First-principles data

PBEsol run on SrMg2Hf2O7 (I4/mmm) finished: electron effective mass = 0.51 electron masses
revTPSS run on silicon diphosphate (P6_3/m), biaxially strained by +2% in the (0001) plane finished: electron effective mass = 0.53 electron masses
LAK run on GaB3PAs3 (Cm) finished: electron effective mass = 0.31 electron masses
rev-vdW-DF2 run on Sn2SeTe (Pmn21) (remark: doubtful: the gap is so narrow that the bands may be inverted) finished: electron effective mass = 0.19 electron masses
TASK run on Al3Ga3S6TeSe2 (Cm), biaxially strained by +3% in the (001) plane (remark: doubtful) finished: electron effective mass = 0.47 electron masses
r2SCAN+U run on CaTi2O4 (Cmcm) finished: electron effective mass = 2.30 electron masses
r²SCAN run on Rb2NaAl3F12 (R-3m) finished: electron effective mass = 0.54 electron masses
r²SCAN run on MgInGaHfO6 (R3) finished: electron effective mass = 0.36 electron masses
r²SCAN run on SrCaSi (P4/nmm) finished: electron effective mass = 0.61 electron masses
r2SCAN+U run on Cu3Co(OH)6Cl2 (P2_1) finished: electron effective mass = 16.00 electron masses
r2SCAN+rVV10 run on Bi3SbSe6 (P2_1/m) finished: electron effective mass = 0.27 electron masses
vdW-DF run on arsenic sulfoiodide (P-1) finished: electron effective mass = 0.51 electron masses
PBEsol+D3(BJ) run on C8H6S2 (P2_1/c), [001] axis strained by +1.5%, remaining dimensions unchanged finished: electron effective mass = 3.02 electron masses
r²SCAN run on LaIrF6 (Fm-3m) finished: electron effective mass = 1.90 electron masses
r2SCAN+U+rVV10 run on MnPtCl6 (C2) finished: electron effective mass = 2.30 electron masses
r2SCAN+rVV10 run on Fr2AgSbBr6 (Fm-3m) finished: electron effective mass = 0.28 electron masses
rev-vdW-DF2 run on Zr2O2TeS (Imma) finished: electron effective mass = 0.41 electron masses
mBEEF run on CAl4F6O (R3m) (remark: doubtful) finished: electron effective mass = 2.31 electron masses
HSE06 run on Cs2Na2HgSb2 (R-3m) finished: electron effective mass = 0.27 electron masses
r2SCAN+rVV10 run on DyI2Cl (C2/m) finished: electron effective mass = 1.40 electron masses
r²SCAN run on BeZn3Se2S2 (Cmm2) finished: electron effective mass = 0.22 electron masses
r²SCAN run on SrCuInS3 (Cmcm) finished: electron effective mass = 0.29 electron masses
r2SCAN+rVV10 run on Pb2SnCl6 (P4_2/mnm) finished: electron effective mass = 0.63 electron masses
SCAN+rVV10 run on CsRbK2MgAs2 (R3m) finished: electron effective mass = 0.24 electron masses